DFT (r2SCAN) gives W3NbC4 in #38 a volume of the unit cell of 170.9 Å³ and a number of atoms in the cell of 16.
DFT (LDA) gives Pt2CdB in P-3m1 a unit cell volume of 55.79 Å³, a number of atoms in the cell of 4 and a volume per atom of 13.95 Å³.
r²SCAN+rVV10 gives Cr2OF5 in Fdd2 a unit cell volume of 805.8 Å³ and a number of formula units Z of 8.
DFT (r2SCAN) gives KLaTi2O6 in Amm2 a volume of the conventional unit cell of 238.6 Å³ and a number of atoms in the cell of 20.
PBE+D3(BJ) predicts that Al4Te2SeS in #156 has a unit cell volume of 212.0 Å³, a number of formula units Z of 1 and a volume per atom of 26.49 Å³.
EAM (force field) predicts that Pt4NiCu5 in P4/mmm (remark: doubtful: it relaxed to a cell whose proportions differ from the given one's by over 8%) has a unit cell volume (10 atoms) of 124.8 Å³ and a volume per atom of 12.48 Å³.
DFT (PBE) predicts that CdHgTe2 in #115 has a cell volume V of 148.5 Å³ and a number of formula units Z of 1.
DFT (r2SCAN) predicts that Ca6Sn2O in Fm-3m has a cell volume (Z = 4) of 950.0 Å³ and a volume per atom of 26.39 Å³.
DFT (PBEsol) gives Cs2AuCuSeS in #1 (remark: doubtful: it relaxed to a cell whose proportions differ from the given one's by over 8%) a conventional cell volume of 213.6 Å³ and a number of atoms in the cell of 6.
r²SCAN+U gives La24V7BO48 in #6 a cell volume V of 1268 Å³ and a number of formula units Z of 1.
SevenNet-l3i5+D3(BJ) (machine-learned potential) predicts that BiCuO2 in #194 has a unit cell volume of 137.3 Å³ and a number of formula units Z of 2.
DFT (PBEsol) predicts that Zn4As3P5 in #1 has a volume of the unit cell of 249.1 Å³ and a number of formula units Z of 1.
rev-vdW-DF2 gives Pt3Cd in #65 a unit-cell volume (Z = 2) of 129.2 Å³ and a volume per atom of 16.14 Å³.
DFT (LDA) predicts that MgZnAsI in #156 has a unit-cell volume (4 atoms) of 111.4 Å³.
r²SCAN+rVV10 gives CuHfTaSe5 in #36 a volume of the conventional unit cell of 758.7 Å³ and a number of formula units Z of 4.
DFT (r2SCAN) predicts that Sr2Rh12As7 in #174 has a unit cell volume (21 atoms) of 337.9 Å³.
SCAN predicts that CaMg2As2 in #164 has a unit cell volume (5 atoms) of 116.3 Å³ and a volume per atom of 23.26 Å³.
DFT (PBE) predicts that Ru2CuAg in #10 has a volume of the conventional unit cell (4 atoms) of 57.78 Å³.
vdW-DF3-opt1 gives Ru5CoAl6 in #65 a cell volume V of 311.4 Å³ and a number of atoms in the cell of 24.
r²SCAN+U+rVV10 gives Fr2MnCl6 in #225 a unit-cell volume (36 atoms) of 1084 Å³.
DFT (PBE) predicts that CoNiGeSi in Pm has a unit cell volume (Z = 2) of 102.0 Å³.
DFT (PBEsol) gives YZnP in #187 a unit cell volume of 53.37 Å³ and a number of atoms in the cell of 3.
DFT (r2SCAN) gives Sr4Mg3Pd2 in C2/m a unit cell volume (Z = 2) of 567.4 Å³ and a volume per atom of 31.52 Å³.
DFT (r2SCAN) gives FrNa2AsTe4 in #121 a unit-cell volume of 651.8 Å³, a number of formula units Z of 2 and a volume per atom of 40.74 Å³.
DFT (PBE) gives SnSO5 in #62 a volume of the unit cell of 436.8 Å³ and a number of formula units Z of 4.
DFT (PBE) predicts that SnPb5Si2 in #156 has a volume of the unit cell (Z = 1) of 290.8 Å³ and a volume per atom of 36.35 Å³.
hybrid DFT (HSE06) gives calcium iodide (CaI2) in #62 a volume of the unit cell (Z = 4) of 521.4 Å³.
r²SCAN+rVV10 gives AgCaF3 in #161 a cell volume (hexagonal axes, 30 atoms) of 454.8 Å³.
r²SCAN+D4 predicts that Cu4OS in #215 has a volume of the conventional unit cell of 93.83 Å³ and a number of atoms in the cell of 6.
DFT (r2SCAN) gives YTiCo11 in #44 a unit cell volume (26 atoms) of 322.9 Å³.
rev-vdW-DF2 gives TiSSe in #186 a volume of the unit cell (6 atoms) of 124.9 Å³ and a volume per atom of 20.82 Å³.
DFT (r2SCAN) gives Mg2PdGa in #11 a unit-cell volume (8 atoms) of 141.4 Å³ and a volume per atom of 17.68 Å³.